RbCoCrF6 (C2/m) was studied in HSE06, where its max. abs. magnetic moment per Co atom (within atomic spheres) equals 2.64 Bohr magnetons and its max. abs. magnetic moment per Cr atom (within atomic spheres) equals 2.41 Bohr magnetons. Within r2SCAN+rVV10, KNaNbBr6 (P-31c) is found to have an average electron effective mass of 3.60 m0. Cs2TlCl3 (R-3c) was studied in r2SCAN shifted to the HSE06 gap with spin–orbit coupling, where its direct optical absorption onset E_onset at 1 μm⁻¹ equals 3.97 eV, its computed absorption onset relative to the band gap equals 0.06 eV, its direct optical absorption onset E_onset at 10 μm⁻¹ equals 4.55 eV, its direct absorption coefficient at 589 nm equals 0.00 per μm and its ideal solar cell efficiency for a 0.5 μm thick absorber with direct absorption only equals 0.0 %. Within r2SCAN with HSE06 band edges, the C_{O} defect in barium nickel oxide BaNiO₂ (Cmcm) (remark: further charges may be stable) is found to have a (0/-) acceptor level above the valence band of 1.59 eV and a (0/-) acceptor level below the conduction band of 1.09 eV. Within r2SCAN+rVV10 with HSE06 band edges, the v_{Te} defect in cadmium zinc telluride CdZnTe₂ (P3m1) (1b site (1/3, 2/3, 0.85)) (remark: further charges may be stable) is found to have a (2+/0) transition level above the valence band of 0.21 eV, a (2+/0) transition level below the conduction band of 1.48 eV, a (0/2-) transition level above the valence band of 1.57 eV and a (0/2-) transition level below the conduction band of 0.12 eV. beta-magnesium molybdate (C2/m) was studied in r²SCAN, where its r2SCAN high-frequency relative permittivity equals 3.17. Within r2SCAN+rVV10, CsDyS₄Si (P2₁2₁2₁) (remark: without LO-TO splitting) is found to have a top zone-centre optical mode of 572 1/cm. Within PBEsol, the titanium vanadium silicide Ti₂VSi₂ (P4/mbm) is found to have a frequency of the lowest Γ-point optical mode (negative values denote imaginary frequencies) of 139.8 1/cm. CaAg6Au6 (Immm) was studied in r²SCAN, where its ωp equals 5.84 eV, its square root of the mean-square Fermi velocity equals 9.55 ×10⁵ m/s, its interconnect figure of merit ρλ equals 14.5 ×10⁻¹⁶ Ω m², its lowest Drude plasma frequency equals 5.66 eV, its max. plasma freq. equals 6.18 eV and its best-axis ρλ equals 13.4 ×10⁻¹⁶ Ω m². Within r2SCAN+U, InAlCrF6 (C2) (at 300 K) is found to have a third- to second-order force ratio F3/F2 in percent at classical thermal displacements of 18, a percent 4-phonon contribution to τ⁻¹ of heat-carrying phonons of 24 and a coherences' conductivity κC as a percentage of total lattice thermal conductivity of 36. Within r²SCAN, F₆GaInSi (P3m1) is found to have a valence-band hole effective mass within the ab plane of 4.0 m0 and a hole eff. mass (c direction) of 17 m0. intermetallic WMn₆Al (Pmmm) was studied in r²SCAN, where its magnetization M equals 0.2 μ_B/atom. the magnesium calcium fluoride MgCa₂F₆ (P3̄1m) (uniaxial [0001] strain of +3%, laterally clamped) was studied in r²SCAN, where its static dielectric constant ε0 equals 7. the zinc iron vanadium oxide ZnFeVO₄ (C2/m) was studied in r2SCAN+U, where its EFG Vzz (Zn) equals -0.60 ×10²¹ V/m², its EFG asymmetry (Zn) equals 0.07, its size of the Zn NMR quadrupolar coupling CQ equals 1.76 MHz, its highest Zn NQR frequency equals 0.528 MHz, its EFG Vzz (Fe) equals -1.93 ×10²¹ V/m² and its EFG asymmetry (Fe) equals 0.46. Within r²SCAN, intermetallic Sr₈AgGa₂ (Cm) is found to have a 4d orbital population per Ag atom (occupied states) of 9.9, an Ag 4d-band center vs. EF (occupied states) of -4.87 eV, a 4s orbital population per Ga atom (occupied states) of 1.7, a Ga 4s-band center vs. EF (occupied states) of -5.63 eV, a 4p orbital population per Ga atom (occupied states) of 3.6 and a Ga 4p-band center vs. EF (occupied states) of -0.92 eV. Within r2SCAN+rVV10 shifted to the HSE06 gap, Rb3CuBr5 (Ibam) is found to have a long-wavelength refractive index of 1.81, a clamped-ion dielectric permittivity ε(∞) of 3.27, a real part of the complex refractive index at 589 nm of 1.71, a long-wavelength refractive-index anisotropy of 0.073, a Δn(589 nm) of 0.243 and a direct optical absorption onset E_onset at 1 μm⁻¹ of 1.68 eV.